* copper aluminum telluride (Pm, No. 6): r2SCAN+rVV10 m_e* 0.49 m₀
* Ca7Mg (Fm-3m): r²SCAN average Bader charge of Mg -1.72 e
* SrPd2InSn (P21/m, No. 11): r²SCAN absorptive part of the interband relative permittivity at 3 eV 5.7, absorptive part of the interband relative permittivity at 5 eV 5.2
* Hf2PdSb3 (P-4m2, No. 115): HSE06 lowest optical phonon frequency at Γ (imaginary shown as negative) 49.16 cm^-1
* gallium(III) arsenide, S–Sn complex (S_As–Sn_Ga): r²SCAN metastable ε(+1/+2) − E_v 0.64 eV, metastable ε(0/+1) − E_v 0.66 eV
* NbRh3Ga2 (P4/mmm, No. 123): r²SCAN ω_p 5.3 eV, root-mean-square Fermi velocity 0.69 ×10⁶ m/s, logarithmic moment ω_ln of the Eliashberg function 15 meV, Allen–Dynes root-mean-square phonon frequency ω_2 17 meV, Eliashberg function moment 2∫ω α²F(ω) dω 100 meV², energy below which phonons contribute 50% of the EPC constant λ 15 meV
* Sc2TaPt9 (P4/mmm): r²SCAN C11 344 GPa, C12 183 GPa, C13 185 GPa, C33 338 GPa, C44 134 GPa, C66 135 GPa
* La2HgS4 (C2/m, No. 12): r2SCAN+rVV10 normalized first moment of the occupied S 3p projected density of states about the VBM -1.53 eV
* VSb(PO4)2 (P21/m, No. 11): HSE06 calculated E_g (direct) 3.29 eV, calculated fundamental gap including spin–orbit effects 3.18 eV
* Sr3AlSb3 (Cmce, No. 64): r2SCAN+rVV10 and r2SCAN strongest infrared line wavenumber 284 cm^-1, maximum IR mode intensity 292 km/mol, summed IR intensity ΣI_IR 1692 km/mol, maximum polar-mode LO frequency ω_LO 308 cm^-1
* CaCuBN (P4/nmm, No. 129): r²SCAN Ca 3d partial density of states at the Fermi level per eV per Ca atom 0.19, Cu 3d partial density of states at the Fermi level per eV per Cu atom 0.12, B 2p partial density of states at the Fermi level per eV per B atom 0.29, N 2p partial density of states at the Fermi level per eV per N atom 0.16
* half-Heusler YNiBi (F-43m), holes: HSE06 with spin–orbit coupling max. power factor/τ (Seebeck magnitude ≥ 100 μV/K, T = 900 K) 20 ×10¹⁰ W/(m K² s)
* Li2Cr(CO3)(PO4) (P21, No. 4): r2SCAN+U maximum local moment m_max 2.44 μ_B, saturation magnetisation μ_0M_s 0.00 T, E(lowest non-FM order) − E(FM) -1 meV per magnetic atom
* NdIrGe (Pnma, No. 62): r²SCAN Nd 5d partial density of states at the Fermi level per eV per Nd atom 0.50, Ir 5d partial density of states at the Fermi level per eV per Ir atom 0.51, Ge 4s partial density of states at the Fermi level per eV per Ge atom 0.035, Ge 4p partial density of states at the Fermi level per eV per Ge atom 0.47
* CrAu7Bi (C2/m): r²SCAN volume per atom 19 Å³ per atom
* MgZnO2 (P3m1), interstitial Zn: r2SCAN with HSE06 band edges (remark: further charges may be stable) ε(+1/+2) − E_v 3.23 eV
* Nb2PdSe4S2 (C2/m, No. 12): r2SCAN+rVV10 zz component of the Nb electric-field-gradient tensor in its principal axis system 5.01 ×10²¹ V/m², η_Q(Nb) 0.67, size of the Nb NMR quadrupolar coupling C_Q 38.8 MHz, highest NQR transition frequency for Nb 6.22 MHz, zz component of the S electric-field-gradient tensor in its principal axis system 6.04 ×10²¹ V/m², η_Q(S) 0.04
* CaRhTeO6 (P312, No. 149): HSE06 max abs(m) in Rh atomic spheres 0.55 μ_B, max abs(m) in O atomic spheres 0.13 μ_B
* C34H32N2S2 (P-1): r2SCAN+rVV10 shifted to the HSE06 gap calculated offset of the absorption onset above the band gap 0.01 eV, E_onset (direct absorption, α = 10/μm) 2.45 eV, α_direct at λ = 589 nm 0.00 per μm, ideal solar cell efficiency η (thickness L = 0.5 μm, direct absorption) 12.9 %
* Ca3Fe3(AsO4)4 (P21/c, No. 14): r2SCAN+U shifted to the HSE06 gap E_onset (direct absorption, α = 1/μm) 3.99 eV, calculated offset of the absorption onset above the band gap 0.93 eV, E_onset (direct absorption, α = 10/μm) 5.75 eV, α_direct at λ = 589 nm 0.00 per μm, ideal solar cell efficiency η (thickness L = 0.5 μm, direct absorption) 0.2 %
* cubic BAs(110) on a cubic OsSi(110) substrate: r2SCAN+rVV10 with HSE06 band edges VBO (film − the substrate) -0.706 eV, CBO (film − the substrate) 0.254 eV
* layered perovskite calcium pyroniobate (P21, No. 4): r²SCAN square root of the per-axis mean-square displacement (MSD) of Ca at 0 K 0.050 Å, square root of the per-axis mean-square displacement (MSD) of Nb at 0 K 0.032 Å, square root of the per-axis mean-square displacement (MSD) of O at 0 K 0.057 Å
* Ga2Te2Se (Cc, No. 9), CB electrons: HSE06 with spin–orbit coupling thermoelectric power (TEP) at 900 K with doping of 1e+18 per cubic centimetre -672 μV K⁻¹, thermoelectric power (TEP) at 900 K with doping of 1e+19 per cubic centimetre -476 μV K⁻¹, thermoelectric power (TEP) at 900 K with doping of 1e+20 per cubic centimetre -295 μV K⁻¹, thermoelectric power (TEP) at 900 K with doping of 1e+21 per cubic centimetre -143 μV K⁻¹
* nickel(II) tungstate (P2/c, No. 13), ε_biax = +1.5% in the (100) plane: HSE06 (remark: not the ground state) lowest optical phonon frequency at Γ (imaginary shown as negative) 89.92 cm^-1
* CmP5 (P21/m, No. 11): r2SCAN shifted to the HSE06 gap calculated offset of the absorption onset above the band gap 0.67 eV, E_onset (direct absorption, α = 10/μm) 2.02 eV, α_direct at λ = 589 nm 12 per μm, ideal solar cell efficiency η (thickness L = 0.5 μm, direct absorption) 14.7 %
* CaLa4Sn15 (P4/mmm, No. 123): r²SCAN volume per atom 27 Å³ per atom
* CICl2F3 (Cmce, No. 64): HSE06 calculated band-gap energy 3.3 eV
* monoclinic MoTe2(001)/rhombohedral NaHoS2(0001): r2SCAN+rVV10 (remark: this method failed a lab check: work of separation) ideal work of separation 0.294 J m-2
* avogadrite (potassium fluoborate) (Pnma, No. 62): r²SCAN shear modulus G 10.0 GPa, Young's modulus (Y) 26.4 GPa, Poisson's ratio (μ) 0.31, ρ 2.60 g/cm3, inverse volume compressibility 23.7 GPa, universal elastic anisotropy (A_U) 1.2; vs expt.: density = 2.56 g/cm³
* Sc2ZrGaN (P4/mmm, No. 123): r²SCAN absorptive part of the interband relative permittivity at 0.5 eV 6.9, absorptive part of the interband relative permittivity at 0.75 eV 2.5, absorptive part of the interband relative permittivity at 1 eV 10, absorptive part of the interband relative permittivity at 1.25 eV 14, absorptive part of the interband relative permittivity at 1.5 eV 11, absorptive part of the interband relative permittivity at 2 eV 30
* Cu2AlGaTe4 (I-4, No. 82): r²SCAN lowest optical phonon frequency at Γ (imaginary shown as negative) 60.60 cm^-1
* strontium orthoborate (R-3c, No. 167): r²SCAN ε_s 10